Simulation summary

compound & symmetry & method & unit cell volume (16 atoms) [Å³] \\
\hline
BaSiH2 & Pnma & r2SCAN+rVV10 & 287.0 \\